Calculated properties

| formula | symmetry | theory | result |
|---|---|---|---|
| RbYbSe2 | P63/mmc | GGA-PBEsol | unit-cell volume 228.8 Å³; number of atoms in the cell 8; volume per atom 28.60 Å³ |
| triclinic AgAu5 intermetallic | P-1 | SevenNet-0 (machine-learned potential) | unit-cell volume 108.7 Å³; number of formula units Z 1; volume per atom 18.11 Å³ |
| monoclinic Ac2Si2S7 | P2_1/c | r²SCAN | volume of the unit cell 1065 Å³; number of formula units Z 4 |
| tetragonal KGaF4 (potassium gallium fluoride) | P4/mmm | PET-MAD-S 1.6 (machine-learned potential) | volume of the unit cell (Z = 1) 89.43 Å³ |
| orthorhombic PdIn intermetallic | Pnma | AM05 | unit-cell volume (8 atoms) 141.6 Å³ |
| kyawthuite (BiSbO4) | C2/c | MACE-MPA-0 (machine-learned potential) | volume of the unit cell (Z = 4) 335.4 Å³ |
| TiMnAs | P-62m | GGA-PBEsol | volume of the conventional unit cell 120.1 Å³; number of formula units Z 3 |
| CaCo6O12 | P-1 | r2SCAN+U | unit-cell volume (19 atoms) 223.6 Å³ |
| rhombohedral Sc3CF3 | R-3 | r2SCAN+rVV10 | cell volume (hexagonal axes) 548.1 Å³; number of formula units Z 6 |
| rhombohedral YInGa2O6 (yttrium indium gallium oxide) | R32 | GGA-PBEsol | conventional cell volume (hexagonal axes, Z = 3) 326.3 Å³; volume per atom 10.88 Å³ |
| CrSi | P213 | GGA-PBE | unit cell volume 96.88 Å³; number of formula units Z 4 |
| rhombohedral BiIn2GaO6 (bismuth indium gallium oxide) | R3 | GGA-PBE | conventional cell volume (hexagonal axes, Z = 3) 400.2 Å³; volume per atom 13.34 Å³ |
| Lu2PbC | P63/mmc | r²SCAN | unit cell volume 168.0 Å³; number of atoms in the cell 8; volume per atom 21.00 Å³ |
| tetragonal InTlTe2 | I4/mcm | HSE | conventional cell volume 544.2 Å³; number of formula units Z 4 |
| orthorhombic LaTaO4 (lanthanum tantalum oxide) | Cmc2_1 | GGA-PBE | unit cell volume 337.4 Å³; number of atoms in the cell 24 |
| cubic PbNbO3 (lead niobium oxide) | Pm-3m | GGA-PBEsol | unit cell volume 65.80 Å³; number of atoms in the cell 5 |